Simulation summary

Y3NbO7 (C2221) by HSE06 hybrid DFT => calculated band gap 4.41 eV